First-principles data

We ran r2SCAN+SOC on Ba2AuSb (space group Fm-3m) (remark: The undoped crystal's own electrons and holes change the coefficient by 10 μV/K or more up to 10¹⁹ per cm³ at 900 K, and the second set's often at heavier doping and lower temperature too. Those values hang on the gap, and on giving electrons and holes the same relaxation time. r2SCAN usually makes a gap too narrow. HSE06 gives these bands a gap of 0.90 eV) and found that its Seebeck coefficient S of the undoped material at 600 K is -134 μV/K and its Seebeck coefficient S of the undoped material at 900 K is -53 μV/K.

When C₂₄H₁₈N₄ (space group #2) is calculated with r2SCAN+rVV10, the average QTAIM atomic volume of C is 10.6 Å3, the average QTAIM atomic volume of H is 6.6 Å3 and the average QTAIM atomic volume of N is 14.8 Å3.

When magnesium polonide (space group #216) is calculated with GGA-PBEsol, the elastic stiffness coefficient c44 is 12.94 GPa, the Hill-averaged Poisson ratio is 0.363, the polycrystalline longitudinal sound velocity is 2.837 km/s, the vt (polycrystal) is 1.317 km/s and the elastic Debye temperature θD is 133.2 K.

When chromium replacing zinc (Cr_Zn) in ilmenite-type zinc metagermanate (space group #148) (1 in 8) is calculated with r²SCAN, the lattice parameter along the a axis is 4.975 Å, the lattice parameter c is 13.90 Å, the ⟨d⟩ from the doped site to its 3 NNs is 2.063 Å and the atomic volume change ΔΩ/Ω0 is 0.693 %.

We ran GGA-PBEsol on PbCdSnTe₃ (space group #156) and found that its bulk elastic modulus is 49 GPa.

We ran r²SCAN on Ti4Pd2In5 (space group P2/m) and found that its minimum Ti–Pd interatomic distance is 2.67 Å, its minimum Pd–In interatomic distance is 2.79 Å and its minimum Ti–In interatomic distance is 2.94 Å.

We ran HSE on Pt3Cu2 (space group R-3m) and found that its G_Hill is 77.92 GPa, its Young's modulus (Voigt–Reuss–Hill average) is 208.7 GPa, its elastic stiffness coefficient c11 is 398.3 GPa, its elastic stiffness coefficient c12 is 150.5 GPa, its elastic stiffness coefficient c13 is 143.2 GPa and its elastic stiffness coefficient c33 is 297.3 GPa.

We ran DFT-LDA on KBiSTe (space group #160) (R3m order with 50% unlike pairs) and found that its average volume per atom is 29.9 Å³ per atom.

We ran r2SCAN+SOC on p-type carriers in lanthanum(III) fluoride (space group #185) and found that its thermoelectric power (TEP) at 300 K with doping of 1e+18 per cubic centimetre is 633 μV/K, its thermoelectric power (TEP) at 300 K with doping of 1e+19 per cubic centimetre is 435 μV/K, its thermoelectric power (TEP) at 300 K with doping of 1e+20 per cubic centimetre is 245 μV/K and its thermoelectric power (TEP) at 300 K with doping of 1e+21 per cubic centimetre is 104 μV/K.

When LaRhPtSn₂ (space group #129) is calculated with r²SCAN, the ε2^inter(3 eV) is 10 and the ε2^inter(5 eV) is 7.1.

We ran HSE on CaCu₂GaSi (space group #107) and found that its calculated band gap is 0.00 eV.

We ran r2SCAN with HSE06 band edges on lanthanum replacing calcium (La_Ca) in CaZrGeO₅ (space group #2) (in the growth that favours it most) and found that its formation energy in the +1 charge state with the Fermi level at the valence band maximum is -3.29 eV and its formation energy in the -1 charge state with the Fermi level at the valence band maximum is 6.24 eV.

When Hf3Po2 (space group I4/mmm) is calculated with r2SCAN+rVV10, the interband ε2 averaged over 800–2500 nm is 8.6.

When Y₁₂Co₆Pb (space group #204) is calculated with r²SCAN, the Vzz at the Y nucleus is -4.66 ×10²¹ V/m², the Y quadrupolar asymmetry parameter ηQ is 0.25, the Vzz at the Co nucleus is 6.21 ×10²¹ V/m², the Co quadrupolar asymmetry parameter ηQ is 0.85, the abs(CQ) for Co is 63.1 MHz and the highest Co NQR frequency is 12.5 MHz.

When Sc2Zr2Co2In5 (space group P2/m) is calculated with r²SCAN, the abs(CQ) for Zr is 20.4 MHz, the highest Zr NQR frequency is 5.57 MHz, the Vzz at the Co nucleus is 6.74 ×10²¹ V/m², the Co quadrupolar asymmetry parameter ηQ is 0.69, the abs(CQ) for Co is 68.4 MHz and the highest Co NQR frequency is 13.9 MHz.

When LiLa₂Al₃ (space group #166) is calculated with r²SCAN, the Vzz at the Li nucleus is -0.02 ×10²¹ V/m², the Vzz at the La nucleus is 10.3 ×10²¹ V/m², the La quadrupolar asymmetry parameter ηQ is 0.00, the abs(CQ) for La is 51.5 MHz, the highest La NQR frequency is 11.0 MHz and the Vzz at the Al nucleus is 1.90 ×10²¹ V/m².

We ran r²SCAN on Mo₂IrB₂ (space group #71) and found that its interband ε2 averaged over 800–2500 nm is 49.

When GaAl₃N₄ (space group #115) is calculated with rSCAN, the average volume per atom is 10.6 Å³ per atom.

We ran r²SCAN on Au₃GaSn₂ (space group #139) and found that its color coordinate L* is 93, its a* coordinate in CIELAB color space is -1, its b* coordinate in CIELAB colour space is -1 and its C* is 2.

When FrMnF₃ (space group #166) is calculated with r2SCAN+U, the formation energy per atom is -2.96 eV atom⁻¹.

We ran r2SCAN+rVV10 on C2H6SeSCl2 (space group P21) and found that its average QTAIM atomic volume of C is 10.6 Å3, its average QTAIM atomic volume of H is 5.9 Å3, its average QTAIM atomic volume of Se is 25.0 Å3, its average QTAIM atomic volume of S is 19.7 Å3 and its average QTAIM atomic volume of Cl is 31.9 Å3.

We ran r2SCAN+U+rVV10 on CrV2Cl6 (space group P-1) and found that its hole density-of-states effective mass is 9.3 mₑ, its effective valence band density of states (300 K) is 7.2e+20 cm^-3 and its separation of the two highest valence bands in the VBM spin channel is 0.27 eV.

When TiPd₅ (space group #65) is calculated with r²SCAN, the formation energy per atom is -0.49 eV atom⁻¹.

We ran r²SCAN on SrScGe (space group #129) and found that its magnetization M is 0.33 Bohr magnetons per atom.